Task: estimate the DFT-r2SCAN result for Cu2ZnGeTe4 (space group Pmn21).
Answer: unit cell volume (16 atoms) 434.9 Å³ and volume per atom 27.18 Å³

Task: estimate the DFT-PBE result for Cs4MgSb2 (space group R-3m).
Answer: unit cell volume (hexagonal axes) 1215 Å³ and number of formula units Z 3

Q: What does PET-MAD-S 1.6 (machine-learned potential) give for MgCd2AsClI2 (space group Pm)?
A: The unit cell volume is 242.1 Å³ and the number of formula units Z is 1.

Task: estimate the DFT (LDA) result for Sr2AgAuO4 (space group C2/m).
Answer: unit cell volume 235.6 Å³, number of atoms in the cell 16 and volume per atom 14.72 Å³

Q: What does MACE-MPA-0 (machine-learned potential) give for Co6 Fe5 In1 (space group Immm)?
A: The unit cell volume is 293.8 Å³ and the number of formula units Z is 2.

Q: What does DFT-PBE give for Pb4 S3 Te1 (space group P1)?
A: The unit cell volume is 232.0 Å³ and the number of atoms in the cell is 8.

Q: What does MACE-MPA-0 (machine-learned potential) give for Ni2GeSi (space group Pmm2) (remark: doubtful)?
A: The unit cell volume is 49.48 Å³ and the number of formula units Z is 1.

Task: estimate the DFT-PBEsol result for Mn16SiGe (space group C2/m).
Answer: unit cell volume 381.6 Å³ and number of formula units Z 2

Q: What does DFT-r2SCAN give for In2Al3GaSb2As4 (space group C2)?
A: The unit cell volume (Z = 2) is 640.8 Å³.

Task: estimate the PET-MAD-S 1.6 (machine-learned potential) result for rock-salt RbF (space group Fm3̄m).
Answer: unit cell volume 177.8 Å³ and number of formula units Z 4

Q: What does r2SCAN+rVV10 give for Pd5 Sn3 Sr1 (space group Cmcm)?
A: The unit cell volume is 752.0 Å³ and the number of atoms in the cell is 36.

Task: estimate the DFT-PBEsol result for CoNi2 (space group C2/m).
Answer: unit cell volume (Z = 4) 124.4 Å³ and volume per atom 10.37 Å³

Task: estimate the DFT-PBEsol result for Ge5 Si1 Ta1 Ti2 (space group C2).
Answer: unit cell volume 275.0 Å³ and number of atoms in the cell 18

Task: estimate the MACE-MPA-0+D3(BJ) (machine-learned potential) result for Ag2 Hg1 Se1 Si1 Te3 (space group Cm).
Answer: unit cell volume (Z = 2) 473.4 Å³ and volume per atom 29.59 Å³

Task: estimate the DFT-PBEsol result for Ge1 Ta2 (space group I4/mcm).
Answer: unit cell volume (12 atoms) 198.2 Å³

Q: What does SevenNet-0 (machine-learned potential) give for C1 Hf2 P1 (space group R3m)?
A: The unit cell volume (hexagonal axes) is 231.8 Å³ and the number of formula units Z is 3.

Q: What does PET-OMat-S (machine-learned potential) give for CaSnS3 (space group R3m)?
A: The unit cell volume (hexagonal axes) is 346.6 Å³ and the number of formula units Z is 3.

Task: estimate the DFT-PBEsol result for Al2 Ga1 N4 Sc1 (space group P4̄2m).
Answer: unit cell volume 92.87 Å³ and number of atoms in the cell 8

Q: What does DFT-r2SCAN give for Ni1 Pt1 Sn2 (space group P3̄m1)?
A: The unit cell volume is 74.47 Å³ and the number of formula units Z is 1.

Q: What does DFT-PBE give for Al1 Ga1 In2 O6 (space group R3)?
A: The unit cell volume (hexagonal axes) is 331.2 Å³ and the number of formula units Z is 3.

Task: estimate the r2SCAN+rVV10 result for B1 Ba2 Br1 N2 (space group R3̄m).
Answer: unit cell volume (hexagonal axes) 451.3 Å³ and number of formula units Z 3

Task: estimate the DFT-r2SCAN result for Rh7Ga3 (space group C2/m).
Answer: unit cell volume (20 atoms) 275.6 Å³

Q: What does r2SCAN+D3(BJ) give for Hf2 Pt1 S2 Se3 Te1 (space group Cm)?
A: The unit cell volume is 434.3 Å³ and the number of formula units Z is 2.

Q: What does MEAM (force field) give for Pt7Co (space group I4/mmm) (remark: not the ground state)?
A: The unit cell volume (Z = 2) is 235.4 Å³.

Q: What does r2SCAN+rVV10 give for Nb3SBr7 (space group P3m1)?
A: The unit cell volume is 277.0 Å³ and the number of atoms in the cell is 11.

Task: estimate the optB88-vdW result for Sc3Pt2Zn (space group P4/mmm).
Answer: unit cell volume 108.1 Å³, number of atoms in the cell 6 and volume per atom 18.01 Å³

Task: estimate the DFT-r2SCAN result for orthorhombic La₂Ti₂O₇ (space group Cmc2₁).
Answer: unit cell volume (44 atoms) 558.4 Å³

Task: estimate the DFT-PBEsol result for Al1 Cu3 Te4 (space group I4̄2m).
Answer: unit cell volume (Z = 2) 409.2 Å³ and volume per atom 25.58 Å³

Q: What does DFT-PBEsol give for Ti4C3N (space group R-3m)?
A: The unit cell volume (hexagonal axes) is 233.9 Å³ and the number of formula units Z is 3.

Task: estimate the r2SCAN+rVV10 result for As2 Eu2 K1 Rb1 (space group P4mm).
Answer: unit cell volume 216.2 Å³ and number of atoms in the cell 6

Q: What does DFT-HSE06 give for Al1 Pd2 (space group Pnma)?
A: The unit cell volume (Z = 4) is 172.4 Å³ and the volume per atom is 14.37 Å³.

Q: What does PET-OMat-S (machine-learned potential) give for LiC (space group Immm)?
A: The unit cell volume (8 atoms) is 93.71 Å³.